monoclinic TiO (C2/m) | r2SCAN+U | mean phonon frequency: 349 cm-1 | Debye temperature of the mean phonon frequency: 669 K | widest phonon gap: 30 cm-1 | zero point energy: 64.9 meV/atom | isochoric specific heat at 298 K: 0.611 J/(g K) [expt.: TiO (phase not stated): Debye temperature = 410 K]
monoclinic ScBiAg<sub>2</sub>S<sub>4</sub> (P2/m, no. 10), p-type conduction | HSE06 + spin-orbit coupling | highest power factor over relaxation time (300 K): 21 ×10¹⁰ W/(m K² s) | highest power factor over relaxation time (600 K): 57 ×10¹⁰ W/(m K² s) | highest power factor over relaxation time (900 K): 88 ×10¹⁰ W/(m K² s)
trigonal Bi<sub>7</sub>Pd<sub>12</sub>Ba<sub>2</sub> (P-3, no. 147) | r²SCAN | plasma frequency: 2.67 eV | rms Fermi velocity: 3.48 ×10⁵ m/s | resistivity times mean free path: 25.8 ×10⁻¹⁶ Ω m² | lowest plasma frequency: 2.40 eV | highest plasma frequency: 3.14 eV | resistivity times mean free path along best axis: 19.8 ×10⁻¹⁶ Ω m²
cubic Mg<sub>6</sub>Sb<sub>2</sub>PN (Fm-3m, no. 225) | r²SCAN | field gradient Vzz (Mg): -3.85 ×10²¹ V/m² | field gradient's asymmetry (Mg): 0.00 | quadrupole coupling size (Mg): 18.5 MHz | highest NQR line (Mg): 5.55 MHz | field gradient Vzz (Sb): 0.00 ×10²¹ V/m² | field gradient Vzz (P): 0.00 ×10²¹ V/m²